We ran r2SCAN+rVV10 on C20H14F4O4 [P-1] and found that its electron mass (at 2° from [1−10]) is 13 m_e.
We ran r2SCAN+U on Li4GaCr3O8 [P2/m] and found that its electron mass (along b) is 2.7 m_e, its electron mass (along a) is 3.8 m_e and its electron mass (normal to the ab plane) is 29 m_e.
We ran r2SCAN on Ca2H2Te [I4/mmm] and found that its electron mass (in the ab plane) is 0.44 m_e and its electron mass (along c) is 0.45 m_e.
When Na2MgTe2 [Ibam] is calculated with r2SCAN+rVV10, the electron mass (along a) is 0.21 m_e, the electron mass (along c) is 0.22 m_e and the electron mass (along b) is 0.26 m_e.
We ran r2SCAN on CaSbO2I [P2_1/m] and found that its electron mass (along b) is 0.58 m_e, its electron mass (at 13° from [10−1]) is 0.67 m_e and its electron mass (at 10° from [101]) is 4.4 m_e.
When chalcopyrite MgSiAs2 [I-42d] is calculated with r2SCAN, the electron mass (in the ab plane) is 0.34 m_e and the electron mass (along c) is 0.41 m_e.
When KNaMoS4 [P2_1/m] is calculated with r2SCAN+rVV10, the electron mass (along b) is 0.56 m_e, the electron mass (at 6° from [10−1]) is 1.2 m_e and the electron mass (at 9° from [101]) is 2.2 m_e.
When C4H4Ag2O4S [P2_1/c] is calculated with r2SCAN+rVV10, the electron mass (at 19° from the normal to the ab plane) is 1.2 m_e, the electron mass (at 19° from a) is 2.3 m_e and the electron mass (along b) is 20 m_e.
When C13H12N4O7 [P-1] is calculated with r2SCAN+rVV10, the electron mass (along a) is 3.0 m_e and the electron mass (at 3° from the normal to the ac plane) is 14 m_e.
When CaPb2O2Br2 [C2/m] is calculated with r2SCAN+rVV10, the electron mass (at 2° from a) is 0.31 m_e, the electron mass (along b) is 0.49 m_e and the electron mass (at 2° from the normal to the ab plane) is 0.85 m_e.
When CuScSe2 [P2/m] is calculated with r2SCAN, the electron mass (at 12° from [10−1]) is 0.30 m_e, the electron mass (at 8° from [101]) is 0.56 m_e and the electron mass (along b) is 0.78 m_e.
When C26H24CuN6O6 [P-1] is calculated with r2SCAN+rVV10, the electron mass (at 4° from b) is 42 m_e.
We ran r2SCAN+rVV10 on C16H12N2O4PbS [P-1] and found that its electron mass (at 3° from b) is 3.2 m_e and its electron mass (at 7° from the normal to the bc plane) is 8.5 m_e.
When dittmarite-type NH4CoPO4·H2O is calculated with r2SCAN+U+rVV10, the electron mass (along a) is 11 m_e.
When Rb3Sm2ErS6 [C2/m] is calculated with r2SCAN+rVV10, the electron mass (along b) is 0.49 m_e, the electron mass (along a) is 0.50 m_e and the electron mass (normal to the ab plane) is 0.69 m_e.
When RbNa2Sn2Cl7 [Imm2] is calculated with r2SCAN+rVV10, the electron mass (along a) is 0.42 m_e, the electron mass (along c) is 0.84 m_e and the electron mass (along b) is 19 m_e.